r2SCAN run on CaO4Y2 (space group Fd-3m) finished: Frohlich constant for electrons = 2.48, polaronic binding energy of a conduction electron = 180 meV, polaron mass for electrons = 1.2 m₀, hole polaron coupling constant (Froehlich alpha) = 4.26, polaron binding energy for holes = 318 meV, h⁺ polaron eff. mass = 6.2 m₀
r2SCAN run on Ba2HfTiN4 (space group P4mm) finished: Frohlich constant for electrons = 1.30, polaronic binding energy of a conduction electron = 67 meV, polaron mass for electrons = 0.54 m₀, effective LO phonon energy ħω_LO = 53 meV
r2SCAN run on B3InO9Sr3 (space group R-3) finished: Frohlich constant for electrons = 2.95, polaronic binding energy of a conduction electron = 164 meV, polaron mass for electrons = 1.1 m₀, hole polaron coupling constant (Froehlich alpha) = 15.5, effective LO phonon energy ħω_LO = 53 meV
r2SCAN run on CHo2N2O2 (space group P-3m1) finished: Frohlich constant for electrons = 2.16, polaronic binding energy of a conduction electron = 141 meV, polaron mass for electrons = 1.1 m₀, hole polaron coupling constant (Froehlich alpha) = 5.40, polaron binding energy for holes = 370 meV, effective LO phonon energy ħω_LO = 63 meV
r²SCAN+rVV10 and r²SCAN run on InBr3 (indium(III) bromide) (space group C2/m) finished: Frohlich constant for electrons = 1.85, polaronic binding energy of a conduction electron = 40 meV, polaron mass for electrons = 0.55 m₀, hole polaron coupling constant (Froehlich alpha) = 4.02, polaron binding energy for holes = 89 meV, h⁺ polaron eff. mass = 5.0 m₀
r²SCAN+rVV10 and r²SCAN run on Bi3GaS6 (space group Cmc2_1) finished: Frohlich constant for electrons = 1.13, polaronic binding energy of a conduction electron = 30 meV, polaron mass for electrons = 0.49 m₀, effective LO phonon energy ħω_LO = 26 meV
r2SCAN run on B2Li3O6Y (space group P2_1/c) finished: Frohlich constant for electrons = 2.61, polaronic binding energy of a conduction electron = 197 meV, polaron mass for electrons = 1.1 m₀, hole polaron coupling constant (Froehlich alpha) = 6.43, effective LO phonon energy ħω_LO = 73 meV
r2SCAN run on SnB4O7 (tin tetraborate) (space group Pmn2_1) finished: Frohlich constant for electrons = 2.98, polaronic binding energy of a conduction electron = 182 meV, polaron mass for electrons = 1.2 m₀, hole polaron coupling constant (Froehlich alpha) = 4.66, polaron binding energy for holes = 293 meV, h⁺ polaron eff. mass = 5.4 m₀